Formula	Method	Remark	Result
P42/mnm GeO2(100) on R-3m AgScO2(01-12)	r2SCAN+rVV10	-	work of separation per unit area 0.880 J m-2; shortest nearest-neighbor distance across the interface 1.86 Å; interfacial dipole energy 1.92 eV
NiSi₂ (110) [Fm3̄m]/BaWO₄ (001) [I4₁/a] interface	r2SCAN+rVV10	this method failed a lab check: work of separation	work of separation per unit area 0.50 J m-2
FePt (101) [P4/mmm]/Nb (110) [Im3̄m] interface	r2SCAN+rVV10	-	work of separation per unit area 4.63 J m-2; shortest nearest-neighbor distance across the interface 2.53 Å; work function of FePt minus that of Nb 0.22 eV
P63/mmc ZrNi3(0001) on Fd-3m NdPt2(111)	r2SCAN+rVV10	-	work of separation per unit area 3.64 J m-2; shortest nearest-neighbor distance across the interface 2.56 Å; work function of ZrNi₃ minus that of NdPt₂ 0.62 eV
R3m InSe(0001) on Fm-3m CeO2(111)	r2SCAN+rVV10	-	work of separation per unit area 0.42 J m-2; shortest nearest-neighbor distance across the interface 3.39 Å; interfacial dipole energy -0.38 eV
YZn (111) [Pm3̄m]/Pt₂Si₃ (0001) [P6₃/mmc] interface	r2SCAN+rVV10	-	work of separation per unit area 3.11 J m-2; shortest nearest-neighbor distance across the interface 2.36 Å; work function of YZn minus that of Pt₂Si₃ -0.75 eV
Rb₃AuO (110) [Pm3̄m]/CuInS₂ (110) [I4̄2d] interface	r2SCAN+rVV10	-	work of separation per unit area 0.899 J m-2; shortest nearest-neighbor distance across the interface 1.99 Å; interfacial dipole energy -2.95 eV
W₂C (010) [Pbcn]/Ti (0001) [P6₃/mmc] interface, fit 2	r2SCAN+rVV10	-	work of separation per unit area 5.63 J m-2; shortest nearest-neighbor distance across the interface 2.10 Å; work function of W₂C minus that of Ti -0.0196 eV
Al (100) [Fm3̄m]/Y₂Si₂O₇ (110) [C2/m] interface	r2SCAN+rVV10	this method failed a lab check: work of separation	work of separation per unit area 0.826 J m-2
P4/mbm Nb3B2(100) on F-43m AlSb(110)	r2SCAN+rVV10	this method failed a lab check: work of separation	work of separation per unit area 2.74 J m-2
Pt (111) [Fm3̄m]/Bi₂Ru₂O₇ (110) [Fd3̄m] interface, fit 2	r2SCAN+rVV10	-	work of separation per unit area 2.09 J m-2; shortest nearest-neighbor distance across the interface 2.04 Å; work function of Pt minus that of Bi₂Ru₂O₇ 1.45 eV
MnPt (001) [P4/mmm]/RuP₂ (101) [Pnnm] interface	r2SCAN+rVV10	this method failed a lab check: work of separation	work of separation per unit area 3.43 J m-2
LiBr (100) [Fm3̄m]/CdSnP₂ (100) [I4̄2d] interface	r2SCAN+rVV10	-	work of separation per unit area 0.136 J m-2; shortest nearest-neighbor distance across the interface 2.57 Å; interfacial dipole energy -0.626 eV
SnTe (110) [Fm3̄m]/ZrO₂ (110) [Fm3̄m] interface	r2SCAN+rVV10	-	work of separation per unit area 0.78 J m-2; shortest nearest-neighbor distance across the interface 2.09 Å; interfacial dipole energy 1.95 eV
LaS (100) [Fm3̄m]/V₃S (110) [I4̄2m] interface	r2SCAN+rVV10	-	work of separation per unit area 1.98 J m-2; shortest nearest-neighbor distance across the interface 2.35 Å; work function of LaS minus that of V₃S -1.59 eV
Pm-3m HfRu(110) on P4/mbm V3B2(201)	r2SCAN+rVV10	-	work of separation per unit area 4.78 J m-2; shortest nearest-neighbor distance across the interface 2.27 Å; work function of HfRu minus that of V₃B₂ -0.244 eV
CdTe (110) [F4̄3m]/Na₃Sb (0001) [P6₃/mmc] interface	r2SCAN+rVV10	-	work of separation per unit area 0.57 J m-2; shortest nearest-neighbor distance across the interface 2.67 Å; interfacial dipole energy 1.62 eV
ScNiSb (100) [F4̄3m]/InP (100) [F4̄3m] interface, fit 2	r2SCAN+rVV10	-	work of separation per unit area 2.37 J m-2; shortest nearest-neighbor distance across the interface 2.22 Å; interfacial dipole energy -0.384 eV
Ccce AuSn4(001) on P-3m1 La2O3(0001)	r2SCAN+rVV10	this method failed a lab check: work of separation	work of separation per unit area 0.619 J m-2
Tl₂O (0001) [R3̄m]/SrO (100) [Fm3̄m] interface	r2SCAN+rVV10	-	work of separation per unit area 0.367 J m-2; shortest nearest-neighbor distance across the interface 3.53 Å; interfacial dipole energy 0.457 eV
Ti₂O (101̄0) [P3̄m1]/Ca₂Si (100) [Pnma] interface	r2SCAN+rVV10	this method failed a lab check: work of separation	work of separation per unit area 2.36 J m-2
TaIrTe₄ (001) [Pmn2₁]/HfSi₂ (010) [Cmcm] interface	r2SCAN+rVV10	-	work of separation per unit area 1.07 J m-2; shortest nearest-neighbor distance across the interface 2.76 Å; work function of TaIrTe₄ minus that of HfSi₂ 0.17 eV
K₂S (110) [Fm3̄m]/CuInSe₂ (110) [I4̄2d] interface, fit 2	r2SCAN+rVV10	-	work of separation per unit area 0.653 J m-2; shortest nearest-neighbor distance across the interface 2.16 Å; interfacial dipole energy -1.86 eV
LaPd₃ (110) [Pm3̄m]/SrGa₄ (112) [I4/mmm] interface	r2SCAN+rVV10	-	work of separation per unit area 2.61 J m-2; shortest nearest-neighbor distance across the interface 2.39 Å; work function of LaPd₃ minus that of SrGa₄ 0.30 eV
Im-3m Li(110) on P3121 BeF2(10-10)	r2SCAN+rVV10	this method failed a lab check: work of separation	work of separation per unit area 0.81 J m-2
ZrO₂ (111) [Fm3̄m]/Na₂PtO₂ (001) [Immm] interface	r2SCAN+rVV10	-	work of separation per unit area 0.92 J m-2; shortest nearest-neighbor distance across the interface 2.19 Å; interfacial dipole energy 2.37 eV
ZrS (001) [P4/nmm]/InAs (110) [F4̄3m] interface	r2SCAN+rVV10	this method failed a lab check: work of separation	work of separation per unit area 0.652 J m-2
CuAl₂ (101) [I4/mcm]/CuSbS₂ (001) [Pnma] interface	r2SCAN+rVV10	this method failed a lab check: work of separation	work of separation per unit area 1.23 J m-2
NbIr₃ (100) [Pm3̄m]/YSb (100) [Fm3̄m] interface	r2SCAN+rVV10	-	work of separation per unit area 3.03 J m-2; shortest nearest-neighbor distance across the interface 2.67 Å; work function of NbIr₃ minus that of YSb 0.96 eV
SiC₂N₄ (110) [Pn3̄m]/GaN (110) [F4̄3m] interface	r2SCAN+rVV10	-	work of separation per unit area 0.58 J m-2; shortest nearest-neighbor distance across the interface 1.37 Å; interfacial dipole energy -0.90 eV
Fm-3m NbN(100) on P-4m2 AlGaAs2(112) [zincblende (110)]	r2SCAN+rVV10	this method failed a lab check: work of separation	work of separation per unit area 1.15 J m-2
Mo₅Si₃ (101) [I4/mcm]/Ba₃P₂O₈ (0001) [R3̄m] interface	r2SCAN+rVV10	this method failed a lab check: work of separation	work of separation per unit area 0.76 J m-2